Simulation summary

Formula	Space group	Case	Theory	Remark	Result	measured
C24H16	P21	at 8 GPa	rVV10	-	distance from hydrogen to the furthest atom in its first coordination sphere 1.088 Å; relative change in volume ΔV/V_0 -20.90 %	-
tetragonal PdNi4Y2As3	P-4m2, No. 115	-	r2SCAN	-	DOS at the Fermi level 0.54 per eV per atom	-
monoclinic Ga4Au2Mg3	C2/m, No. 12	-	r2SCAN	-	distance between nearest gallium atoms 2.53 Å; d_NN(Au–Ga) 2.57 Å; d_NN(Mg–Au) 2.81 Å	-
orthorhombic Zn2NCl	Pna2_1, No. 33	-	r2SCAN	-	largest linear electro-optic coefficient 11.1 pm/V; maximum n³r 96.2 pm/V; maximum electro-optic figure of merit n³r/ε (ε along the field) 3.23 pm/V	-
zinc-blende SiGe	-	+2.25% uniaxial strain along [110]	r2SCAN	-	strain energy per atom 5.024 meV/atom; tension-positive uniaxial stress 3.402 GPa	-
rhombohedral ZrS2 (zirconium disulfide)	R-3m, No. 166	at 1.5 GPa	HSE06+D3(BJ)	-	lowest q = 0 optical phonon frequency ν_opt (minus sign if imaginary) 177.9 cm^-1	-
Li4SrCaSi2O8	Pbcm	-	r2SCAN	-	strontium electric field gradient (V_zz) 5.64 ×10²¹ V/m²; EFG asymmetry parameter η at the Sr site 0.41; Sr quadrupolar coupling magnitude 41.6 MHz; Sr NQR frequency ν_NQR (highest line) 6.84 MHz; calcium electric field gradient (V_zz) -3.03 ×10²¹ V/m²; EFG asymmetry parameter η at the Ca site 0.23	-
LaAl3O6	C2/c	holes	r²SCAN+SOC	-	Seebeck coefficient at 600 K and a carrier concentration of 1e+18 cm⁻³ 741 uV/K; Seebeck coefficient at 600 K and a carrier concentration of 1e+19 cm⁻³ 543 uV/K; Seebeck coefficient at 600 K and a carrier concentration of 1e+20 cm⁻³ 346 uV/K; Seebeck coefficient at 600 K and a carrier concentration of 1e+21 cm⁻³ 156 uV/K	-
In2Te3	Imm2	at 300 K	r²SCAN+rVV10	-	lattice thermal conductivity κ_L 1.8 W/(m K); k_L (no isotope scattering) 1.8 W/(m K); lattice thermal conductivity of a polycrystal with 100 nm grains 1.4 W/(m K); phononic thermal diffusivity 1.6 mm²/s; volumetric heat capacity at constant volume 1.12 MJ/(m³ K); heat-capacity-weighted anharmonic linewidth-to-frequency ratio in percent 1.9	In2Te3 (sphalerite (high-temperature form), F-43m): thermal conductivity = 0.8 W/(m K) (approximate)
tetragonal Fr4OCl2	I4/mmm, No. 139	-	N12	doubtful: it includes the strain energy of another functional's geometry	E_f -1.34 eV atom⁻¹	-
ScCu2Ga	P4/mmm	-	PBEsol	-	density of electronic states g(E) within roughly 0.2 eV on either side of the Fermi level 0.428 states/eV per atom; average electron speed at the Fermi level 5.355 10⁵ m/s; polycrystalline shear modulus in the Voigt-Reuss-Hill approximation 24.98 GPa; E_Hill 69.47 GPa; C11 122.0 GPa; C12 85.93 GPa	-
Pt (001)/fluorite-type BaF2 (111)	-	-	r²SCAN+rVV10	this method failed a lab check: a work of adhesion's change between two substrates	ideal work of separation (W_sep) 0.62 J/m²; work of adhesion (lesser of the work of separation and twice the metal surface energy) 0.62 J/m²; wetting angle θ 139 degrees	-